rhombohedral Sc<sub>4</sub>Zn<sub>3</sub>Si (space group R-3m)
functional: r2SCAN
mean Sc Bader volume: 12.1 Å³
mean Zn Bader volume: 22.7 Å³
mean Si Bader volume: 28.4 Å³

orthorhombic BeC<sub>4</sub>O<sub>4</sub>·4H<sub>2</sub>O (space group Cmcm)
functional: r2SCAN+rVV10
mean Be Bader volume: 1.3 Å³
mean H Bader volume: 1.5 Å³
mean C Bader volume: 8.9 Å³
mean O Bader volume: 17.1 Å³

monoclinic La<sub>2</sub>CoRu (space group P2<sub>1</sub>/m)
functional: r2SCAN
mean La Bader volume: 25.4 Å³
mean Co Bader volume: 21.4 Å³
mean Ru Bader volume: 27.1 Å³

orthorhombic Mo<sub>2</sub>IrB<sub>2</sub> (space group Immm)
functional: r2SCAN
mean Mo Bader volume: 12.5 Å³
mean Ir Bader volume: 16.1 Å³
mean B Bader volume: 7.6 Å³

orthorhombic ZrIrIn<sub>2</sub> (space group Cmcm)
functional: r2SCAN
mean Zr Bader volume: 15.9 Å³
mean Ir Bader volume: 24.2 Å³
mean In Bader volume: 20.8 Å³

tetragonal Ca<sub>2</sub>Rh<sub>4</sub>PtSb<sub>3</sub> (space group P-4m2)
functional: r2SCAN
mean Ca Bader volume: 14.0 Å³
mean Rh Bader volume: 21.2 Å³
mean Pt Bader volume: 22.3 Å³
mean Sb Bader volume: 22.8 Å³

orthorhombic Er<sub>2</sub>SiO<sub>4</sub>Se (space group Pbcm)
functional: r2SCAN
mean Er Bader volume: 13.1 Å³
mean Si Bader volume: 2.7 Å³
mean O Bader volume: 12.8 Å³
mean Se Bader volume: 29.1 Å³

monoclinic Ba<sub>2</sub>Y<sub>2</sub>Zn<sub>8</sub>O<sub>13</sub> (space group Cm)
functional: r2SCAN
mean Ba Bader volume: 24.7 Å³
mean Y Bader volume: 13.4 Å³
mean Zn Bader volume: 11.3 Å³
mean O Bader volume: 14.5 Å³

trigonal SrPaUS<sub>6</sub> (space group P-31c)
functional: r2SCAN+rVV10
mean Sr Bader volume: 20.2 Å³
mean Pa Bader volume: 18.8 Å³
mean U Bader volume: 18.4 Å³
mean S Bader volume: 32.6 Å³

tetragonal Mg<sub>5</sub>Ag<sub>3</sub> (space group I4/mmm)
functional: r2SCAN
mean Mg Bader volume: 8.0 Å³
mean Ag Bader volume: 37.0 Å³

orthorhombic Ba<sub>12</sub>MgZn<sub>5</sub> (space group Immm)
functional: r2SCAN
mean Ba Bader volume: 42.0 Å³
mean Mg Bader volume: 71.1 Å³
mean Zn Bader volume: 44.8 Å³

monoclinic La(SO<sub>4</sub>)Br (space group C2/m)
functional: r2SCAN
mean La Bader volume: 19.3 Å³
mean S Bader volume: 3.4 Å³
mean Br Bader volume: 35.0 Å³
mean O Bader volume: 15.7 Å³

tetragonal PtHg<sub>2</sub> (space group P4/mmm)
functional: r2SCAN
mean Pt Bader volume: 19.3 Å³
mean Hg Bader volume: 23.9 Å³

orthorhombic Sr<sub>2</sub>Ca<sub>3</sub>Mg (space group Cmmm)
functional: r2SCAN
mean Sr Bader volume: 35.1 Å³
mean Ca Bader volume: 39.4 Å³
mean Mg Bader volume: 71.5 Å³

LaCoGe2 (space group Cmmm)
functional: r2SCAN
mean La Bader volume: 21.6 Å³
mean Co Bader volume: 13.9 Å³
mean Ge Bader volume: 21.1 Å³

tetragonal LaMnAgSi<sub>2</sub> (space group I-4m2)
functional: r2SCAN
mean La Bader volume: 21.8 Å³
mean Mn Bader volume: 14.2 Å³
mean Ag Bader volume: 19.9 Å³
mean Si Bader volume: 20.3 Å³

FeCr2Se4 (space group C2/m)
functional: r2SCAN
mean Fe Bader volume: 11.6 Å³
mean Cr Bader volume: 10.5 Å³
mean Se Bader volume: 25.8 Å³

rhombohedral LiNbTeO<sub>6</sub> (space group R3)
functional: r2SCAN
mean Li Bader volume: 3.0 Å³
mean Nb Bader volume: 8.9 Å³
mean Te Bader volume: 8.2 Å³
mean O Bader volume: 13.7 Å³

MgGaF5 (space group P212121)
functional: r2SCAN
mean Mg Bader volume: 4.6 Å³
mean Ga Bader volume: 6.6 Å³
mean F Bader volume: 13.4 Å³

tetragonal CrMnCo<sub>2</sub> (space group P4/mmm)
functional: r2SCAN
mean Cr Bader volume: 10.9 Å³
mean Mn Bader volume: 11.4 Å³
mean Co Bader volume: 12.7 Å³

tetragonal Cs<sub>2</sub>CuMnI<sub>6</sub> (space group I4/mmm)
functional: r2SCAN+U+rVV10
mean Cs Bader volume: 39.1 Å³
mean Cu Bader volume: 14.0 Å³
mean Mn Bader volume: 13.6 Å³
mean I Bader volume: 45.2 Å³

cubic MgAgAuIn (space group F-43m)
functional: r2SCAN
mean Mg Bader volume: 6.0 Å³
mean Ag Bader volume: 21.8 Å³
mean Au Bader volume: 27.5 Å³
mean In Bader volume: 19.0 Å³

monoclinic Sr<sub>2</sub>AuGa<sub>2</sub> (space group C2/m)
functional: r2SCAN
mean Sr Bader volume: 21.4 Å³
mean Au Bader volume: 33.1 Å³
mean Ga Bader volume: 31.1 Å³

tetragonal VMn<sub>5</sub>Al<sub>4</sub> (space group P4/mmm)
functional: r2SCAN
mean V Bader volume: 11.8 Å³
mean Mn Bader volume: 15.8 Å³
mean Al Bader volume: 12.3 Å³

orthorhombic SrMnS<sub>2</sub> (space group Cmcm)
functional: r2SCAN
mean Sr Bader volume: 19.0 Å³
mean Mn Bader volume: 13.2 Å³
mean S Bader volume: 30.5 Å³

Mg2Pt3Sn2 (space group R3m)
functional: r2SCAN
mean Mg Bader volume: 5.7 Å³
mean Pt Bader volume: 25.8 Å³
mean Sn Bader volume: 20.2 Å³

orthorhombic NaHgAuS<sub>2</sub> (space group Pccm)
functional: r2SCAN+rVV10
mean Na Bader volume: 9.3 Å³
mean Hg Bader volume: 24.0 Å³
mean Au Bader volume: 28.8 Å³
mean S Bader volume: 27.2 Å³

orthorhombic Ta<sub>6</sub>Ru<sub>5</sub>Pd (space group Immm)
functional: r2SCAN
mean Ta Bader volume: 13.7 Å³
mean Ru Bader volume: 18.1 Å³
mean Pd Bader volume: 17.2 Å³

hexagonal ScTiC<sub>2</sub> (space group P6<sub>3</sub>/mmc)
functional: r2SCAN
mean Sc Bader volume: 9.9 Å³
mean Ti Bader volume: 8.7 Å³
mean C Bader volume: 13.4 Å³

tetragonal Ca<sub>2</sub>PdZn<sub>3</sub>Al<sub>4</sub> (space group P-4m2)
functional: r2SCAN
mean Ca Bader volume: 14.3 Å³
mean Pd Bader volume: 28.2 Å³
mean Zn Bader volume: 25.3 Å³
mean Al Bader volume: 14.5 Å³

orthorhombic Rb<sub>2</sub>KWO<sub>3</sub>F<sub>3</sub> (space group Fmm2)
functional: r2SCAN
mean Rb Bader volume: 26.7 Å³
mean K Bader volume: 17.9 Å³
mean W Bader volume: 8.9 Å³
mean O Bader volume: 17.5 Å³
mean F Bader volume: 15.6 Å³

MnRh14Ir (space group P4/mmm)
functional: r2SCAN
mean Mn Bader volume: 9.8 Å³
mean Rh Bader volume: 13.9 Å³
mean Ir Bader volume: 15.3 Å³